Calculated properties

Sc(TeO3)F (space group #52), Zr-for-Sc substitution (Zr(Sc)), 4c site at fractional coordinates (0.25, 0, 0.18), growth optimized for forming this defect by r²SCAN with HSE06 band edges => formation energy (charge +1, Fermi level at VBM) -2.00 eV, formation energy (charge 0, Fermi level at VBM) 1.26 eV, formation energy (charge -1, Fermi level at VBM) 5.00 eV
Sr5Al2Sb6 (space group Pnma), C on Sb's site, site 8d at 0.17 0.56 0.17, in the growth that favours it most by r²SCAN+rVV10 with HSE06 band edges => formation energy (charge +1, Fermi level at VBM) 3.62 eV, formation energy (charge 0, Fermi level at VBM) 3.14 eV, formation energy (charge -1, Fermi level at VBM) 3.16 eV
Ca3AsCl3 (space group #221), Cl-on-As antisite defect (Cl(As)), at the chemical potential limit most favorable to the defect by r²SCAN+rVV10 with HSE06 band edges (remark: further charges may be stable) => formation energy (charge +2, Fermi level at VBM) -2.70 eV, formation energy (charge +1, Fermi level at VBM) -0.30 eV
zinc-blende ZnS (space group #216), As-for-S substitution (As(S)), at the chemical potential limit most favorable to the defect by r²SCAN with HSE06 band edges => formation energy (charge +3, Fermi level at VBM) 1.30 eV, formation energy (charge +2, Fermi level at VBM) 0.90 eV, formation energy (charge +1, Fermi level at VBM) 0.80 eV, formation energy (charge 0, Fermi level at VBM) 1.27 eV, formation energy (charge -1, Fermi level at VBM) 2.52 eV
sulvanite copper niobium sulfide, H interstitial (H(i)), at the chemical potential limit most favorable to the defect by r²SCAN with HSE06 band edges => formation energy (charge +1, Fermi level at VBM) 0.66 eV, formation energy (charge 0, Fermi level at VBM) 2.21 eV, formation energy (charge -1, Fermi level at VBM) 3.96 eV
triclinic samarium borate, O vacancy defect (Vac(O)), 2i site at (0.03, 0.03, 0.77), under the growth conditions most favorable for the defect by r²SCAN with HSE06 band edges (remark: further charges may be stable) => formation energy (charge +2, Fermi level at VBM) -6.19 eV, formation energy (charge +1, Fermi level at VBM) -1.65 eV, formation energy (charge 0, Fermi level at VBM) 1.93 eV, formation energy (charge -1, Fermi level at VBM) 7.64 eV, formation energy (charge -2, Fermi level at VBM) 13.46 eV
Cu2InBSe4 (space group #82), Se-on-B antisite defect (Se(B)), at the chemical potential limit most favorable to the defect by r²SCAN with HSE06 band edges => formation energy (charge -3, Fermi level at VBM) 5.40 eV
Sr3Sc2O6 (space group #139), Li-for-Sr substitution (Li(Sr)), site 4e, (x, y, z) = (0, 0, 0.18), μ limit with the lowest defect E_form by r²SCAN with HSE06 band edges (remark: further charges may be stable) => formation energy (charge +1, Fermi level at VBM) 2.01 eV, formation energy (charge 0, Fermi level at VBM) 1.96 eV, formation energy (charge -1, Fermi level at VBM) 2.58 eV
RbCdCl3 (space group Pnma), Tm on Cd's site, in the growth that favours it most by r²SCAN+rVV10 with HSE06 band edges (remark: further charges may be stable) => formation energy (charge +1, Fermi level at VBM) -3.04 eV, formation energy (charge 0, Fermi level at VBM) 0.95 eV, formation energy (charge -1, Fermi level at VBM) 6.32 eV
RhSbSe (space group P213), interstitial H, in the growth that favours it most by r²SCAN with HSE06 band edges => formation energy (charge +1, Fermi level at VBM) 0.69 eV, formation energy (charge 0, Fermi level at VBM) 1.83 eV, formation energy (charge -1, Fermi level at VBM) 3.08 eV
Mg3Al14O24 (space group #8), Pr-for-Mg substitution (Pr(Mg)), 2a site at x = 0, y = 0, z = 0, growth conditions giving the lowest defect formation energy by r²SCAN with HSE06 band edges (remark: further charges may be stable) => formation energy (charge +1, Fermi level at VBM) -1.99 eV, formation energy (charge -1, Fermi level at VBM) 11.16 eV
CaGa2S4 (space group Fddd), S on Ga's site, site 32h at 0.12 0.26 0.75, in the growth that favours it most by r²SCAN with HSE06 band edges => formation energy (charge +3, Fermi level at VBM) 0.85 eV, formation energy (charge +2, Fermi level at VBM) 0.51 eV, formation energy (charge +1, Fermi level at VBM) 0.99 eV, formation energy (charge 0, Fermi level at VBM) 2.18 eV, formation energy (charge -1, Fermi level at VBM) 4.15 eV, formation energy (charge -2, Fermi level at VBM) 6.59 eV
trirutile lithium hexafluorogermanate, Mg-for-Li substitution (Mg(Li)), at the chemical potential limit most favorable to the defect by r²SCAN with HSE06 band edges (remark: further charges may be stable) => formation energy (charge +1, Fermi level at VBM) -4.80 eV
Bi2AsS2 (space group #12), H interstitial (H(i)), at the chemical potential limit most favorable to the defect by r²SCAN+rVV10 with HSE06 band edges => formation energy (charge +1, Fermi level at VBM) 0.82 eV, formation energy (charge 0, Fermi level at VBM) 1.49 eV, formation energy (charge -1, Fermi level at VBM) 2.53 eV
SrSnO3 (strontium stannate) (space group #63), Sn self-interstitial (Sn(i)), at the chemical potential limit most favorable to the defect by r²SCAN with HSE06 band edges (remark: further charges may be stable) => formation energy (charge +4, Fermi level at VBM) -3.93 eV, formation energy (charge 0, Fermi level at VBM) 7.63 eV
Ca2Mg2GeSi (space group #99), N-for-Ge substitution (N(Ge)), at the chemical potential limit most favorable to the defect by r²SCAN with HSE06 band edges => formation energy (charge +1, Fermi level at VBM) 1.41 eV, formation energy (charge 0, Fermi level at VBM) 1.77 eV